First-principles data

CuBC4N4 (P-43m) was studied in optB86b-vdW, where its density ρ equals 1.88 g/cc and its energy relative to the most stable decomposition products equals 507 meV per atom. Experimentally, it has a density of 1.849 g/cm³ (from X-ray cell).

Within DFT-r2SCAN, Rh2NiIn4 (I4/mmm, no. 139) is found to have a density ρ of 9.506 g/cc, a mean NN distance of 2.738 Å, a lattice parameter a of 6.346 Å, a unit-cell edge length c of 6.279 Å and a ⟨dNN⟩ (In site, 6-fold coordination) of 2.738 Å.

Within DFT-r2SCAN, CdInPSe (R3m, no. 160) is found to have a density ρ of 5.148 g/cc, a mean NN distance of 2.573 Å, a lattice parameter a of 4.230 Å, a unit-cell edge length c of 21.06 Å and a ⟨dNN⟩ (Se site, 4-fold coordination) of 2.661 Å.

Within r2SCAN+U, vanadyl molybdate (P4/n, no. 85) is found to have a density ρ of 4.01 g/cc and an energy relative to the most stable decomposition products of 19 meV per atom.

KCoN (P21/c, no. 14) was studied in DFT-r2SCAN, where its density ρ equals 3.36 g/cc and its atomization energy per atom equals 3.51 eV atom⁻¹.

SrGe4O9 (C2) was studied in DFT-r2SCAN, where its density ρ equals 4.94 g/cc and its atomization energy per atom equals 5.14 eV atom⁻¹.

ScCuP2 (P4/nmm) was studied in DFT-r2SCAN, where its density ρ equals 4.72 g/cc.

Within DFT-PBEsol, SrRhH6 (R-3m, no. 166) is found to have a density ρ of 4.198 g/cc, a mean NN distance of 1.750 Å, a lattice parameter a of 6.386 Å, a unit-cell edge length c of 6.604 Å and a mean radius of the first coordination shell around the hydrogen site of 1.649 Å.